DFT results

r2SCAN meta-GGA run on lithium pyrosilicate (space group P-421m, no. 113) finished: ordinary index of refraction n_o (E ⊥ c) = 1.599, index of refraction for c-polarized light = 1.606
r2SCAN meta-GGA run on LiVO2(TeO3) (space group P212121, no. 19) finished: refractive index for polarisation parallel to the a-axis = 2.109, refractive index for light polarized along the b axis = 2.017, index of refraction for c-polarized light = 2.158
r2SCAN meta-GGA run on CaGaO(BO3) (space group Ccc2, no. 37) finished: refractive index for polarisation parallel to the a-axis = 1.644, refractive index for light polarized along the b axis = 1.617, index of refraction for c-polarized light = 1.678
r2SCAN meta-GGA run on Ca2GaRhO5 (space group Cmc21, no. 36) finished: refractive index for polarisation parallel to the a-axis = 2.375, refractive index for light polarized along the b axis = 2.241, index of refraction for c-polarized light = 2.046
r2SCAN meta-GGA run on CuAl5Te8 (space group C2, no. 5) finished: index of refraction (polarization at polar angle 11° from z, azimuth 0° from x) = 2.771, index of refraction (polarization at polar angle 79° from z, azimuth 180° from x) = 2.783, refractive index for light polarized along the b axis = 2.787
r2SCAN meta-GGA run on Cu2Al2TeSe3 (space group C2) finished: refractive index for light polarized along the b axis = 2.724
r2SCAN meta-GGA run on YScV2O8 (space group I-4m2, no. 119) finished: ordinary index of refraction n_o (E ⊥ c) = 2.007, index of refraction for c-polarized light = 2.209
r²SCAN and r²SCAN+rVV10 run on AgIn4AlSe8 (space group P-42m, no. 111) finished: ordinary index of refraction n_o (E ⊥ c) = 2.632, index of refraction for c-polarized light = 2.620
r2SCAN meta-GGA run on Cs3B6H12Se4Br (space group P63mc, no. 186) finished: ordinary index of refraction n_o (E ⊥ c) = 1.755, index of refraction for c-polarized light = 1.756
r2SCAN meta-GGA run on NaSnN (space group P63mc, no. 186) finished: ordinary index of refraction n_o (E ⊥ c) = 2.893, index of refraction for c-polarized light = 2.306
r2SCAN meta-GGA run on Sc2WO6 (space group P321, no. 150) finished: ordinary index of refraction n_o (E ⊥ c) = 2.240, index of refraction for c-polarized light = 2.154
r²SCAN and r²SCAN+rVV10 run on molybdenum dibromide dioxide (space group Cc, no. 9) finished: refractive index for light polarized along the b axis = 2.172, index of refraction (polarization at polar angle 13° from z, azimuth 180° from x) = 2.306, index of refraction (polarization at polar angle 77° from z, azimuth 0° from x) = 2.436
r2SCAN meta-GGA run on magnesium tetrahydroborate (space group P42nm, no. 102) finished: ordinary index of refraction n_o (E ⊥ c) = 1.623, index of refraction for c-polarized light = 1.609
r2SCAN meta-GGA run on Bi(HSeO3)(SeO3) (space group Cmc21) finished: refractive index for polarisation parallel to the a-axis = 1.964, refractive index for light polarized along the b axis = 1.782, index of refraction for c-polarized light = 1.714
r2SCAN meta-GGA run on RbAs (space group P212121, no. 19) finished: refractive index for polarisation parallel to the a-axis = 3.045, refractive index for light polarized along the b axis = 2.242, index of refraction for c-polarized light = 2.233
r2SCAN meta-GGA run on YMgCuP2 (space group P3m1, no. 156) finished: ordinary index of refraction n_o (E ⊥ c) = 3.473, index of refraction for c-polarized light = 3.489
r2SCAN meta-GGA run on Al7Te10 (space group R32, no. 155) finished: ordinary index of refraction n_o (E ⊥ c) = 2.617, index of refraction for c-polarized light = 2.691
r²SCAN and r²SCAN+rVV10 run on MgCdTeSe (space group R3m, no. 160) finished: ordinary index of refraction n_o (E ⊥ c) = 2.408, index of refraction for c-polarized light = 2.374
r²SCAN and r²SCAN+rVV10 run on Cd2ZnTe2Se (space group Cmc21, no. 36) finished: refractive index for polarisation parallel to the a-axis = 2.692, refractive index for light polarized along the b axis = 2.663, index of refraction for c-polarized light = 2.672
r2SCAN meta-GGA run on MgCdSn2P4 (space group I-4) finished: ordinary index of refraction n_o (E ⊥ c) = 3.012, index of refraction for c-polarized light = 3.067
r²SCAN and r²SCAN+rVV10 run on Ag2HgSiTeS3 (space group Cm, no. 8) finished: index of refraction (polarization at polar angle 4° from z, azimuth 180° from x) = 2.734, refractive index for light polarized along the b axis = 2.737, index of refraction (polarization at polar angle 86° from z, azimuth 0° from x) = 2.918
r2SCAN meta-GGA run on MgZn2S3 (space group Imm2, no. 44) finished: refractive index for polarisation parallel to the a-axis = 2.201, refractive index for light polarized along the b axis = 2.188, index of refraction for c-polarized light = 2.182